HISS gives the (11-20) surface plane of CaAg2S2 (space group P-3m1) (4.1 Å thick) a calculated E_g^dir of 2.584 eV.